DFT results

compound; symmetry; theory; remark; result
rhombohedral GeRh₃Y₂; R-3m, No. 166; r2SCAN; -; cell volume V (hexagonal axes, 18 atoms) 317.7 Å³
rhombohedral CaCdCu₂₀Mg₃Zn₁₅; R3m, No. 160; r2SCAN; -; "volume of the unit cell (hexagonal axes) 1597 Å³; number of atoms in the cell 120"
monoclinic Ag₂Hg₂Pd₃; C2/c, No. 15; PET-MAD-S 1.6 (machine-learned potential); -; unit cell volume (Z = 4) 480.0 Å³
ScNi4As2; P42/mnm; PBE; -; "volume of the conventional unit cell 188.4 Å³; number of atoms in the cell 14"
hexagonal SiSrZn; P6₃/mmc, No. 194; PBE; -; "cell volume V 144.9 Å³; number of formula units Z 2"
cubic CaCd₄La; F-43m, No. 216; PET-MAD-S 1.6 (machine-learned potential); -; "volume of the conventional unit cell 606.1 Å³; number of atoms in the cell 24"
trigonal CoIn₂Sn; P3m1, No. 156; PBE; -; unit cell volume (4 atoms) 89.27 Å³
orthorhombic Ga₄P₃Sb; Amm2, No. 38; LC-ωPBE; -; "conventional cell volume 340.3 Å³; number of formula units Z 2"
tetragonal Ga₂Se₅; I4/m, No. 87; r2SCAN; -; "unit-cell volume (Z = 2) 353.9 Å³; volume per atom 25.28 Å³"
B2 AuZn; Pm-3m; r2SCAN; -; "volume of the conventional unit cell 31.49 Å³; number of atoms in the cell 2; volume per atom 15.74 Å³"
monoclinic NbS₄Sc; P2, No. 3; r2SCAN; -; "unit cell volume 134.3 Å³; number of atoms in the cell 6; volume per atom 22.39 Å³"
Ni31Si12; P321; PBEsol; -; "cell volume V 456.2 Å³; number of atoms in the cell 43"
tetragonal AgI₂Tl; I4/mcm, No. 140; r2SCAN+rVV10; -; unit cell volume (Z = 4) 526.7 Å³
SC16 AlAs; -; LDA; -; "unit-cell volume 327.2 Å³; number of formula units Z 8; volume per atom 20.45 Å³"
SiGe; P-3m1; MS2; -; "unit-cell volume 85.35 Å³; number of formula units Z 2"
tetragonal Mo₂NiPtTi₈; I4/mmm, No. 139; PET-OMAD-S (machine-learned potential); -; volume of the conventional unit cell (Z = 2) 365.8 Å³
anatase HfO₂; -; LDA; -; "cell volume (Z = 4) 163.1 Å³; volume per atom 13.59 Å³"
rhombohedral Al₃As₄Ga₂P; R3m, No. 160; r2SCAN; -; unit cell volume (hexagonal axes, 30 atoms) 670.2 Å³
orthorhombic AlOTi₃; Cmcm, No. 63; SevenNet-l3i5 (machine-learned potential); -; conventional cell volume (20 atoms) 280.7 Å³
cubic CuNiTe; F-43m, No. 216; WC; -; "unit-cell volume 194.4 Å³; number of atoms in the cell 12"
hexagonal AgC₂Zr₃; P6₃/mmc, No. 194; PET-OMat-S (machine-learned potential); -; "conventional cell volume 191.7 Å³; number of formula units Z 2; volume per atom 15.97 Å³"
monoclinic Al₂Cu₂SeTe₃; C2, No. 5; r2SCAN; -; "unit cell volume (16 atoms) 413.8 Å³; volume per atom 25.86 Å³"
tetragonal Co₂GeMn; I4/mmm, No. 139; HSE12s; doubtful; "unit cell volume 113.7 Å³; number of formula units Z 2; volume per atom 14.21 Å³"
tetragonal CuPd₂Pt; P4/mmm, No. 123; HSE06; -; "volume of the unit cell (Z = 1) 57.08 Å³; volume per atom 14.27 Å³"
tetragonal InTe₄Y₅; I4/m, No. 87; r2SCAN; -; "unit cell volume 593.6 Å³; number of atoms in the cell 20"
orthorhombic PaRuSi₂; Cmcm, No. 63; r2SCAN; -; "unit-cell volume (Z = 4) 276.5 Å³; volume per atom 17.28 Å³"
trigonal Al₂GaInP₄; P3m1, No. 156; GFN1-xTB (tight binding); -; "cell volume 182.6 Å³; number of formula units Z 1"
perovskite F₃KMg; -; PET-OMat-S (machine-learned potential); -; "volume of the unit cell 66.56 Å³; number of formula units Z 1"
rhombohedral Ag₂Br₆InSc; R3, No. 146; optPBE-vdW; -; "unit cell volume (hexagonal axes) 928.3 Å³; number of formula units Z 3"
orthorhombic CO₆Ti₂; C222, No. 21; r2SCAN; -; "unit cell volume 271.6 Å³; number of formula units Z 2"
orthorhombic CMoNb₂; Cmcm, No. 63; PBEsol; -; cell volume V (16 atoms) 218.9 Å³
trigonal Cs₂I₆NaV; P-3m1, No. 164; r2SCAN; -; unit-cell volume (10 atoms) 431.8 Å³